Simulation summary

compound & symmetry & functional & remark & ΔE_mix vs. Cmc21 RbBeCl3 and Cmc21 RbBeBr3 [meV per atom] \\
\hline
RbBeBr2Cl & Cmc2_1, No. 36 & HSE06 & doubtful: it includes the strain energy of another functional's geometry & -2.647 \\